Crystal & Space group & Method & Result \\
\hline
rhombohedral copper monoxide (CuO) & R3m, rhombohedral & r2SCAN & unit cell volume (hexagonal axes) 200.8 Å³; number of formula units Z 9 \\
orthorhombic LiCuCl$_{2}$ & Pmn2$_{1}$, orthorhombic & PET-OMAD-S (machine-learned potential) & unit cell volume (Z = 2) 153.4 Å³ \\
orthorhombic GaAl$_{2}$InN$_{4}$ & Pmm2, orthorhombic & PBE+D3(BJ) & unit cell volume 101.9 Å³; number of atoms in the cell 8; volume per atom 12.73 Å³ \\
monoclinic niobium(IV) telluride & - & r²SCAN+rVV10 & unit cell volume 479.5 Å³; number of formula units Z 6 \\
CaPbSn2Te4 & P2/m & PBEsol & unit cell volume 256.4 Å³; number of atoms in the cell 8 \\
PdNa2I6 & I4/mmm & r²SCAN+rVV10 & unit cell volume 647.0 Å³; number of atoms in the cell 18 \\
K2Na2STe & P4mm & PBEsol+D3(BJ) & unit cell volume (6 atoms) 166.7 Å³ \\
tetragonal Cd$_{4}$HgS$_{5}$ & I$\bar{4}$m2, tetragonal & LDA & unit cell volume 484.7 Å³; number of formula units Z 2 \\
HfPd6Ag & Amm2 & PET-OMat-S (machine-learned potential) & unit cell volume 770.6 Å³; number of atoms in the cell 48 \\
SbSI & Pnma & HSE06+D3 & unit cell volume (12 atoms) 333.4 Å³ \\
ScIn3O6 & R3 & PBE & unit cell volume (hexagonal axes, 30 atoms) 385.6 Å³ \\
trigonal CdZnO$_{2}$ & P3m1, trigonal & PBE & unit cell volume 58.54 Å³; number of formula units Z 1 \\